Simulation summary

## Mg₂NiCu₃ in R3̄m
DFT (PBEsol) results
electronic DOS in a window of about ±0.2 eV centered on the Fermi energy: 0.355 states/eV per atom
G_VRH: 52.99 GPa
modulus of elasticity (Hill average): 137.6 GPa
C11: 190.3 GPa
C12: 78.76 GPa
C13: 71.01 GPa

## P3121 Te(10-10) on R3m ZrCl2(0001)
r²SCAN+rVV10 with HSE06 band edges results
valence-band offset (Te minus ZrCl₂): -0.196 eV
conduction-band offset (Te minus ZrCl₂): -1.15 eV

## K₂SnH₆ in P3̄m1
DFT (r2SCAN) results
remark: without LO-TO splitting
highest phonon wavenumber at q = 0 (without LO–TO splitting): 1604 cm⁻¹

## Ba₁₁Ca₇B₁₂N₂₄ in C2/m
hybrid DFT (HSE06) results
calculated minimum vertical gap between the valence and conduction bands: 3.31 eV
calculated fundamental gap including spin–orbit effects: 3.28 eV